Crystal  Symmetry  System  Functional  Remark  Result
Bi$_2$Ge$_2$S$_5$  No. 164  -  r2SCAN+rVV10  -  electrons per atom (filled shells, S 3p) 4.6; band centre from the valence band top (filled shells, S 3p) -3.08 eV
ScGe$_2$TaO$_8$  No. 119  conduction-band electrons  HSE06 + SOC  -  Seebeck coefficient at 300 K (doping 1e+18 per cm³) -628 μV/K; Seebeck coefficient at 300 K (doping 1e+19 per cm³) -430 μV/K; Seebeck coefficient at 300 K (doping 1e+20 per cm³) -239 μV/K; Seebeck coefficient at 300 K (doping 1e+21 per cm³) -92 μV/K
ordered Ba$_{0.5}$Ca$_{0.5}$Te  No. 59  -  r2SCAN+rVV10  -  bulk modulus 36 GPa
Ba$_2$SrAl$_2$P$_4$  No. 12  -  r2SCAN+rVV10  -  field gradient Vzz (Ba) -1.54 ×10²¹ V/m²; field gradient's asymmetry (Ba) 0.29; quadrupole coupling size (Ba) 8.80 MHz; highest NQR line (Ba) 4.46 MHz; field gradient Vzz (Sr) 8.92 ×10²¹ V/m²; field gradient's asymmetry (Sr) 0.11
RbFeS$_2$  No. 15  -  r2SCAN+rVV10  -  mean phonon frequency (Rb) 71 cm-1; mean phonon frequency (Fe) 218 cm-1; mean phonon frequency (S) 226 cm-1
LiInAl$_2$Cl$_8$  No. 164  -  r2SCAN+rVV10  -  electron effective mass 3.00 electron masses
YTa$_2$Fe$_2$  No. 139  -  r2SCAN  -  unscreened plasma energy of free electrons 3.53 eV; least unscreened plasma energy over polarisations 3.02 eV; lowest plasmon 16.02 eV; sunlight absorbed by an opaque piece 44 %; daylight through a 10 nm film 20 %; width of hyperbolic range 0.00 eV
NbSi$_3$C$_4$  No. 160  -  vdW-DF3-opt2  doubtful: it includes the strain energy of another functional's geometry  formation energy -0.07 eV per atom
CaZn  No. 63  -  r2SCAN  -  interband ε2 (3 eV) 3.1; interband ε2 (5 eV) 3.4
YScSe2  R3m  -  r2SCAN  doubtful  resistivity from phonons at 300 K (in the basal plane) 51.13 μΩ cm; resistivity from phonons at 300 K (along c) 98.45 μΩ cm; electron-phonon coupling constant λ 0.169; electrons' mean free path at 300 K 9.460 nm
CaAu2SnS4  I222  -  r2SCAN+rVV10 shifted to the HSE06 gap  -  refractive index at long wavelengths 2.53; electronic permittivity 6.40; refractive index at 589 nm 2.72; birefringence at long wavelengths 0.178; birefringence at 589 nm 0.189; onset of direct absorption at 1 per μm 2.93 eV
SrZnO2  P3121  -  SevenNet-l3i5 (machine-learned potential)  -  bulk modulus 90 GPa
NaAuO$_2$  No. 63  -  r2SCAN  -  gap slope with pressure -24.7 meV/GPa; theoretical gap slope with log volume 0.85 eV; theoretical least direct gap slope with log volume 0.86 eV; hydrostatic bulk modulus 34.3 GPa
C$_6$H$_6$N$_2$O$_3$  No. 2  -  r2SCAN+rVV10  -  elastic constant (C45) -1.0 GPa; elastic constant (C46) 0.5 GPa; elastic constant (C56) 1.0 GPa
Li2CeP2  P-3m1  -  r2SCAN  -  rms displacement at 298 K (Li, c) 0.115 Å; rms displacement at 298 K (Li, perpendicular to c) 0.125 Å; rms displacement at 298 K (Ce, c) 0.085 Å; rms displacement at 298 K (Ce, perpendicular to c) 0.071 Å; rms displacement at 298 K (P, c) 0.088 Å; rms displacement at 298 K (P, perpendicular to c) 0.086 Å
LaYCo$_2$Si$_4$  No. 6  -  r2SCAN  -  mean Bader basin volume (La) 20.3 Å³; mean Bader basin volume (Y) 15.2 Å³; mean Bader basin volume (Co) 14.5 Å³; mean Bader basin volume (Si) 17.9 Å³
Y$_4$AsTe$_3$  No. 65  -  r2SCAN+rVV10  -  states at the Fermi level 0.42 per eV per atom
Pd5InSb  P4/mmm  -  r2SCAN  -  theoretical band gap 0.00 eV
Ti$_3$Pd$_2$Al$_2$  No. 166  -  r2SCAN  metallic, and in good metals electrons carry most of the heat  bulk over shear modulus 3.35; longitudinal sound speed 5.45 km/s; transverse sound speed 2.52 km/s; mean sound speed 2.84 km/s; Debye temperature 337 K; minimum lattice thermal conductivity 0.93 W/(m K)
K3CuP2S7  P21/c  -  r2SCAN  -  r2SCAN gap without the coupling 2.50 eV
Zn$_{0.5}$Cd$_{0.5}$S–germanium heterointerface on In$_{0.625}$Ga$_{0.375}$P(110)  -  -  HSE06 + SOC  -  hole barrier from the first layer into the second -2.026 eV; theoretical first layer's gap 2.422 eV; theoretical second layer's gap 0.499 eV
Y$_2$MgCoO$_6$  No. 14  -  r2SCAN+U  -  energy above hull 16 meV/atom; density 5.54 g/cm³
ordered Ta$_{0.6875}$Nb$_{0.3125}$  No. 6  -  r2SCAN  -  bulk modulus 195 GPa
Th3P4-type Pa$_3$As$_4$  -  -  r2SCAN  -  states at Fermi level with spin-orbit coupling 1.59 per eV per atom
RbPuSnS$_3$  No. 11  -  r2SCAN+rVV10  -  energy above hull 42 meV/atom; cohesive energy 4.31 eV/atom; density 4.89 g/cm³; formation energy with spin-orbit coupling -1.417 eV/atom
CoMnCr2O6  R3  -  HSE06  -  theoretical band gap 2.62 eV
IrAg$_2$CuAl$_4$  No. 156  -  HSE06  -  density of states within about 0.2 eV of the Fermi level 0.190 states/eV per atom
RaBPO$_5$  No. 154  -  r2SCAN  -  hole mass (in the ab plane) 5.6 m_e; hole mass (along c) 1.4 m_e
Ag4Cu2F9  C2/c  -  r2SCAN+U  -  magnetic moment 0.20 μB per atom
Co$_2$WGa  No. 123  -  r2SCAN  -  interband ε2 (0.5 eV) 34; interband ε2 (0.75 eV) 33; interband ε2 (1 eV) 43; interband ε2 (1.25 eV) 34; interband ε2 (1.5 eV) 27; interband ε2 (2 eV) 20
Sc$_4$SeS$_3$Cl$_4$  No. 42  -  rVV10  doubtful  hole mass (harmonic mean over directions) 0.622 m_e
La$_2$CuInSe$_4$  No. 63  -  r2SCAN+rVV10  -  quadrupole coupling size (Cu) 7.99 MHz; highest NQR line (Cu) 4.51 MHz; field gradient Vzz (In) 2.81 ×10²¹ V/m²; field gradient's asymmetry (In) 0.31; quadrupole coupling size (In) 52.4 MHz; highest NQR line (In) 8.67 MHz